{"formula": "B2AsP", "sg": "I-42d", "xc": "HSE06 with spin-orbit coupling where it matters, averaged at 300 K, over all directions", "avg. m_h* at the HSE06 level [m_0]": 0.39}
{"formula": "lead(IV) sulfide", "sg": "I4/mcm", "xc": "HSE06 with spin-orbit coupling where it matters, averaged at 300 K, over all directions", "avg. m_h* at the HSE06 level [m_0]": 0.17}